DFT results

r2SCAN meta-GGA run on Zn2TiMoN4 (Pm) finished: M_tot per f.u. = 0.00 μ_B
r2SCAN meta-GGA run on Pt3PdNi4 (P4mm) finished: total magnetic moment = 4.82 μB/formula unit
HSEsol run on Ba4HfSn2RuO12 (#166) (remark: another spin order may be lower) finished: total magnetic moment = 2.0 μB per formula unit
MS1 run on LaCoSi2 (#63) (remark: other calculations of this phase find no net moment) finished: total magnetic moment = 0.53 μB per formula unit
r2SCAN meta-GGA run on Li3Mg2Be2Al3S10 (P21) finished: net moment = 0.00 μB/formula unit
r2SCAN meta-GGA run on Cu3GaO6 (#10) finished: total spin moment per formula unit = 1.41 μB
DFT (PBEsol) run on CrRu2ZnN (#123) (remark: another spin order may be lower) finished: net magnetic moment = 2.21 μB/formula unit
r2SCAN+U+rVV10 run on VF4 (I41md) finished: magnetic moment = 1.0 μB per formula unit